Ti3W (Pm-3n) by HSEsol+SOC → average volume per atom 16.1 Å³ per atom
N1 O3 P1 Sr2 (Pnma, #62), Er-on-Sr substitution, 4c site at fractional coordinates (0.01, 0.25, 0.2), growth optimized for forming this defect by r2SCAN with HSE06 band edges (remark: further charges may be stable) → formation energy in the +1 charge state with the Fermi level at the valence band maximum -1.81 eV, formation energy in the 0 charge state with the Fermi level at the valence band maximum 2.59 eV
Cu1 Na1 O3 Sn1 (Pnma, #62) by DFT-r2SCAN → hull distance 67 meV per atom, E_coh 4.28 eV/atom, ρ_calc 5.14 g/cm^3, energy of formation including the spin-orbit interaction -1.487 eV/atom
Au1 In1 Ni2 (Fm-3m, #225) by DFT-r2SCAN → λ_dip (reflectance) 440 nm, reflectivity at the dip 41 %
Al1 Cr1 Se3 (Pnma, #62), evaluated at temperature T = 300 K by DFT-r2SCAN → median speed of the phonons responsible for heat conduction along the hardest heat-flow direction 1.7 km/s, median phonon scattering time for heat-carrying modes in the direction of poorest heat conduction 99 ps
Cr2 H6 In3 O14 Rb1 (R-3m, #166) by DFT-r2SCAN → hull distance 1 meV per atom, E_coh 4.28 eV/atom, ρ_calc 3.96 g/cm^3
Ti2W (I4/mmm), +1.5% biaxial strain in the (001) plane by SevenNet-0 (machine-learned potential) → wavenumber of the lowest-lying optical phonon at the Brillouin zone centre (negative if imaginary) 102.8 1/cm
C16H11BrCl2O2 (P-1, #2) by r2SCAN+rVV10 → average volume per atom 11.3 Å³ per atom
SrAg4Ga2 (P42/mnm) by DFT-r2SCAN → EFG Vzz (Sr) -0.63 ×10²¹ V/m², Sr-site field-gradient asymmetry parameter 0.54, modulus of the strontium nuclear quadrupole coupling e²Qq/h 4.63 MHz, highest zero-field quadrupole resonance frequency of the Sr nuclei 0.753 MHz, EFG Vzz (Ag) -2.54 ×10²¹ V/m², Ag-site field-gradient asymmetry parameter 0.06
Cd1 Hg1 Te2 (P-4m2, #115), F-on-Te substitution, at the allowed chemical potentials that minimize its formation energy by r2SCAN+rVV10 with HSE06 band edges (remark: further charges may be stable) → formation energy in the +1 charge state with the Fermi level at the valence band maximum 0.67 eV, formation energy in the -1 charge state with the Fermi level at the valence band maximum 2.03 eV
As1 Ba2 Ge3 Ru4 (Amm2, #38) by DFT-r2SCAN → modulus of the arsenic nuclear quadrupole coupling e²Qq/h 33.4 MHz, highest zero-field quadrupole resonance frequency of the As nuclei 16.9 MHz
SrCuScF6 (P4mm) by DFT-r2SCAN (remark: the magnetic order is undecided) → largest atomic magnetic moment 0.79 μB, magnetisation μ0M 0.03 T, magnitude of the spin polarisation of the Fermi-level density of states 77 %, E(lowest non-FM order) − E(FM) 0.0 meV per magnetic atom
Hf2NiCu3Al2 (P3m1), (11-20) surface, 4.1 Å film by DFT-PBEsol → surface formation energy 2.02 J m-2
Ba2 Pd2 Zn3 (C2/m, #12) by DFT-r2SCAN → average volume per atom 23.6 Å³ per atom
Co6 Ni1 Rh1 (P-6m2, #187) by DFT-r2SCAN → density of states at the Fermi energy 0.83 per eV per atom
Li3Tl3CdCl8 (R-3m) by r2SCAN+rVV10 → hull distance 52 meV per atom, E_coh 3.17 eV/atom, ρ_calc 4.68 g/cm^3, energy of formation including the spin-orbit interaction -1.546 eV/atom
TiO2(100) [P4_2/mnm] deposited on Cs2HgO2(001) by r2SCAN+rVV10 → ideal work of separation 0.310 J m-2, d_min (film–substrate) 3.24 Å, dipole potential step across the interface 2.49 eV
Li2 O2 (P-62m, #189) by DFT-r2SCAN → net spin moment 0.00 μ_B/atom
B1 F5 Mg1 (C2/c, #15) by DFT-r2SCAN → average volume per atom 11.6 Å³ per atom
Nb4 Si3 (I4/mcm, #140) by DFT-r2SCAN → ρ_calc 6.83 g/cm^3, energy above the lowest-energy combination of other phases 43 meV per atom, E_coh 6.33 eV/atom, total density of states (TDOS) at EF 0.43 per eV per atom
Ca3TaTi2O9 (P-3m1) by MACE-MPA-0 (machine-learned potential) (remark: without LO-TO splitting) → top zone-centre optical mode 793 1/cm
Ca1 Cl4 Zn1 (I4_1/a, #88) by r2SCAN+D3(BJ)-ATM → ΔHf -2.10 eV/atom
Cr(110) on Si-ended Ti3SiC2(0001) (312 MAX structure) by r2SCAN+rVV10 → interfacial distance 1.83 Å
P3 S1 Sc4 (Cmmm, #65) by DFT-r2SCAN → bulk modulus B0 104 GPa